Computed values

* magnesium metaphosphate (C2/c): DFT (r2SCAN) r2SCAN E_g w/o SOC 6.55 eV